Computed values

Crystal & Symmetry & System & Functional & Remark & Result \\
\hline
monoclinic CuZr & Cm & ε = -4.5% along [001], all other strain components zero & PBEsol & - & near-Fermi-level density of states (DOS, window half-width ≈ 0.2 eV) 0.998 states/eV per atom; strain-induced change in total energy 20.23 meV per atom; uniaxial normal stress (compression negative) -8.694 GPa \\
rhombohedral V2Pd2C & R-3m & - & r2SCAN+D3(BJ)-ATM & - & near-Fermi-level density of states (DOS, window half-width ≈ 0.2 eV) 0.968 states/eV per atom \\
tetragonal CaAg2Ga2 & P4/nmm & - & WC & - & near-Fermi-level density of states (DOS, window half-width ≈ 0.2 eV) 0.446 states/eV per atom \\
tetragonal TaCu2Al & P4/mmm & (110) surface, 4.0 Å thick & r2SCAN+SOC & doubtful & near-Fermi-level density of states (DOS, window half-width ≈ 0.2 eV) 0.636 states/eV per atom \\
cubic CdHf3N4 & Pm-3m & - & rSCAN & - & near-Fermi-level density of states (DOS, window half-width ≈ 0.2 eV) 0.155 states/eV per atom \\
Mn5In2Al & I4/mmm & - & PBEsol & - & near-Fermi-level density of states (DOS, window half-width ≈ 0.2 eV) 0.810 states/eV per atom; degree of spin polarisation around E_F -5.77 %; largest local spin magnetic moment μ_spin 2.297 Bohr magnetons; magnetocrystalline anisotropy energy (positive for an easy axis) 0.100 meV per atom; K_u 1.159 MJ/m³; orbital part of the moment on the most strongly magnetic element 0.025 Bohr magnetons \\
tetragonal Mg5PdSn & P4/mmm & - & PBEsol & - & near-Fermi-level density of states (DOS, window half-width ≈ 0.2 eV) 0.278 states/eV per atom; G_VRH 32.48 GPa; Hill Young's modulus E_H 81.28 GPa; elastic stiffness coefficient c11 105.0 GPa; elastic stiffness coefficient c12 17.15 GPa; elastic stiffness coefficient c13 41.22 GPa \\
hexagonal titanium carbide (TiC) & P6_3/mmc & - & PBEsol & - & near-Fermi-level density of states (DOS, window half-width ≈ 0.2 eV) 0.259 states/eV per atom; mean magnitude of the group velocity on the Fermi surface 4.336 10⁵ m/s \\
tetragonal FePt2 & I4/mmm & - & r2SCAN & - & near-Fermi-level density of states (DOS, window half-width ≈ 0.2 eV) 0.595 states/eV per atom; mean magnitude of the group velocity on the Fermi surface 5.896 10⁵ m/s; degree of spin polarisation around E_F -44.92 %; largest local spin magnetic moment μ_spin 3.361 Bohr magnetons; orbital part of the moment on the most strongly magnetic element 0.043 Bohr magnetons \\
B2 uranium arsenide & - & (110) surface, 9.8 Å thick & HSEsol & - & near-Fermi-level density of states (DOS, window half-width ≈ 0.2 eV) 0.343 states/eV per atom; degree of spin polarisation around E_F 45.31 % \\
Y2ZrCu6 & P6/mmm & - & PBEsol & - & near-Fermi-level density of states (DOS, window half-width ≈ 0.2 eV) 0.689 states/eV per atom; G_VRH 27.06 GPa; Hill Young's modulus E_H 74.51 GPa; elastic stiffness coefficient c11 166.6 GPa; elastic stiffness coefficient c12 117.9 GPa; elastic stiffness coefficient c13 72.44 GPa \\
orthorhombic HfTaTi2N4 & Pmm2 & - & OFR2 & - & near-Fermi-level density of states (DOS, window half-width ≈ 0.2 eV) 0.426 states/eV per atom \\
hexagonal CaMg6La & P-6m2 & - & PBEsol & - & near-Fermi-level density of states (DOS, window half-width ≈ 0.2 eV) 0.877 states/eV per atom; G_VRH 6.35 GPa; Hill Young's modulus E_H 17.91 GPa; elastic stiffness coefficient c11 40.49 GPa; elastic stiffness coefficient c12 38.36 GPa; elastic stiffness coefficient c13 18.03 GPa \\
Cr6O & P-31m & - & PBEsol & - & near-Fermi-level density of states (DOS, window half-width ≈ 0.2 eV) 1.064 states/eV per atom; G_VRH 58.35 GPa; Hill Young's modulus E_H 163.4 GPa; elastic stiffness coefficient c11 391.1 GPa; elastic stiffness coefficient c12 211.9 GPa; elastic stiffness coefficient c13 203.7 GPa \\
RhPt5 & Cmmm & (100) surface, 7.8 Å film & PBEsol & - & near-Fermi-level density of states (DOS, window half-width ≈ 0.2 eV) 1.722 states/eV per atom \\
rhombohedral In2Ga2SbN5 & R3m & - & TASK & - & near-Fermi-level density of states (DOS, window half-width ≈ 0.2 eV) 0.301 states/eV per atom \\